DFT results

Crystal & Symmetry & Theory & Result \\
\hline
strontium bismuth oxide Sr$_{2}$Bi$_{2}$O$_{7}$ & Imma & SevenNet-0 (machine-learned potential) & unit cell volume 694.8 Å³; number of atoms in the cell 44 \\
intermetallic Nd$_{2}$Fe$_{12}$Ga$_{5}$ & R-3m & DFT (PBE) & unit cell volume (hexagonal axes) 822.5 Å³; number of formula units Z 3 \\
intermetallic La$_{3}$Pd$_{3}$Cu$_{2}$ & Cmcm & DFT (r2SCAN) & unit cell volume 717.4 Å³; number of atoms in the cell 32; volume per atom 22.42 Å³ \\
rubidium lead trichloride & Pnma & r²SCAN+rVV10 & unit cell volume (20 atoms) 603.0 Å³; volume per atom 30.15 Å³ \\
chalcopyrite InGaP2 & I-42d & SCAN+rVV10 & unit cell volume (16 atoms) 360.6 Å³ \\
La$_{6}$O$_{6}$SeS$_{2}$ & P-31m & MACE-MPA-0 (machine-learned potential) & unit cell volume 303.3 Å³; number of atoms in the cell 15 \\
CuGe2SeTe2 & Imm2 & DFT (r2SCAN) & unit cell volume 308.8 Å³; number of atoms in the cell 12; volume per atom 25.74 Å³ \\
Li$_{2}$V(PO$_{4}$)F$_{2}$ & Pc & r²SCAN+U & unit cell volume 209.0 Å³; number of formula units Z 2; volume per atom 10.45 Å³ \\
GeSi$_{2}$As$_{3}$ & Cm & r²SCAN+D4 & unit cell volume (Z = 4) 561.6 Å³ \\
scandium tin nitride Sc$_{6}$Sn$_{2}$N & Fm-3m & DFT (r2SCAN) & unit cell volume (36 atoms) 725.6 Å³; volume per atom 20.15 Å³ \\
tantalum ruthenium silicide Ta$_{2}$Ru$_{3}$Si$_{2}$ & R3m & DFT (r2SCAN) & unit cell volume (hexagonal axes) 321.3 Å³; number of atoms in the cell 21 \\
Pd8Ag & I4/mmm & HSE12s & unit cell volume (18 atoms) 273.6 Å³ \\
Pb2BiNbO6 & P4/mmm & MACE-MPA-0 (machine-learned potential) & unit cell volume (10 atoms) 156.7 Å³ \\
indium chromium oxide InCrO$_{3}$ & R3c & PBE+U & unit cell volume (hexagonal axes) 345.1 Å³; number of formula units Z 6 \\
InBP$_{2}$ & R3m & DFT (PBEsol) & unit cell volume (hexagonal axes, Z = 6) 427.9 Å³ \\
thallium yttrium gallium sulfide TlY$_{2}$GaS$_{4}$ & R-3m & DFT (r2SCAN) & unit cell volume (hexagonal axes) 602.4 Å³; number of formula units Z 3 \\
Ga$_{3}$AlP$_{3}$Sb & R3m & hybrid DFT (HSE06) & unit cell volume (hexagonal axes) 537.9 Å³; number of atoms in the cell 24; volume per atom 22.41 Å³ \\
KCN & Pmmn & DFT (PBEsol) & unit cell volume (6 atoms) 133.1 Å³ \\
lithium silver iodide LiAg$_{3}$I$_{4}$ & I-42m & PET-OMAD-S (machine-learned potential) & unit cell volume (16 atoms) 531.7 Å³ \\
zinc germanium dinitride & R3m & PET-MAD-S 1.6 (machine-learned potential) & unit cell volume (hexagonal axes, Z = 3) 138.2 Å³; volume per atom 11.52 Å³ \\
diarsenic pentaselenide & Fdd2 & PET-OMat-S+D3(BJ) (machine-learned potential) & unit cell volume 1946 Å³; number of formula units Z 8 \\
orthorhombic Ga2Se3 & Imm2 & PET-MAD-S 1.6 (machine-learned potential) & unit cell volume 253.2 Å³; number of formula units Z 2 \\
molybdenum platinum germanide Mo$_{12}$PtGe$_{3}$ & Pmmm & DFT (r2SCAN) & unit cell volume 242.4 Å³; number of atoms in the cell 16 \\
intermetallic MoAg & Pm-3m & MACE-MPA-0 (machine-learned potential) & unit cell volume 34.19 Å³; number of formula units Z 1 \\